Simulation summary

* LiAlSi₂N₄ [Pc]: PBE magnetic moment 0.00 μB/formula unit
* CaCrRh2 [P4/mmm]: HSE06 (remark: another spin order may be lower) net magnetic moment 2.86 μB per formula unit